compound & space group & method & remark & result \\
\hline
CaLaCrVO$_6$ & Pc, no. 7 & r²SCAN+U and HSE06 & - & ν of the strongest IR band 351 1/cm; intensity of the strongest IR band 1997 km/mol; sum of infrared (IR) band intensities 13576 km/mol; maximum polar LO phonon wavenumber 769 1/cm \\
LaYCrN$_4$ & P2$_1$/m, no. 11 & r2SCAN & - & bulk elastic modulus 109 GPa \\
Ni2GeSi & Pmc21 & r2SCAN & - & TCR at 300 K 0.38 % per K; electrical resistivity at 77 K 1.3 μΩ cm; resistivity of a 8 nm nanowire along the most favorable of the three axes at 300 K 17 μΩ cm; current-weighted average electron MFP ⟨ℓ⟩ at 300 K 14 nm; Drude lifetime τ$_D$ at T = 300 K 18 fs; electronic thermal conductivity from the Wiedemann–Franz law at 300 K 74 W/(m·K) \\
CdZn$_3$Se$_3$Te & R3m, no. 160 & r2SCAN & without LO-TO splitting & highest-frequency Γ mode without LO–TO splitting 234 1/cm \\